DFT results

Task: estimate the r²SCAN result for chromium diantimonide in I4/mcm.
Answer: magnetic moment 3.09 μB/formula unit

Q: What does r²SCAN+U+rVV10 give for nickelic hydroxide in R3c?
A: The magnetic moment is 1.00 μB per formula unit.

Q: What does r²SCAN give for BaCaRh2O8 in C2 (remark: another spin order may be lower)?
A: The total spin moment per formula unit is 2.00 μB.

Q: What does r²SCAN+U give for potassium vanadium trifluoride in P6_3/mmc?
A: The magnetic moment is 0.00 μB/formula unit.

Task: estimate the r²SCAN result for Cu3AgP8 in P1.
Answer: total spin moment 0.00 μB/formula unit

Q: What does r²SCAN+rVV10 give for NaCeTe2 in R-3m?
A: The net moment is 0.00 μB/formula unit.

Q: What does r²SCAN give for Co5CuP in P4/mmm (remark: another spin order may be lower)?
A: The net moment is 7.51 μB/formula unit.

Task: estimate the r²SCAN result for BaP6Te in P2_1/m.
Answer: magnetic moment per formula unit 0.00 μB

Task: estimate the HSE06 result for Mn2AlSi in Immm (remark: doubtful: it relaxed to a cell whose proportions differ from the given one's by over 8%; another spin order may be lower).
Answer: magnetic moment 7.47 μB/formula unit

Task: estimate the r²SCAN result for CrNi2Pt9 in P4/mmm.
Answer: net moment per formula unit 0.00 μB

Q: What does HSEsol give for Cs2ThCl6 in Fm-3m?
A: The magnetic moment is 0.00 μB per formula unit.

Task: estimate the r²SCAN+U result for K3Zn2MnF9 in P4/mmm.
Answer: total spin moment 0.00 μB per formula unit

Q: What does vdW-DF2 give for Sc2FeZn4Ge2 in I4/mmm (remark: another spin order may be lower)?
A: The net magnetisation is 1.94 μB per formula unit.

Q: What does r²SCAN+D4 give for molybdenum tetrafluoride oxide in P2_1?
A: The magnetic moment is 0.00 μB/formula unit.

Task: estimate the GGA-PBE result for MnFePtNi9 in P4mm (remark: another spin order may be lower).
Answer: total magnetic moment per formula unit 12.06 μB

Q: What does HSE12 give for UCu2Si2 in I4/mmm?
A: The net magnetisation is 0.03 μB per formula unit.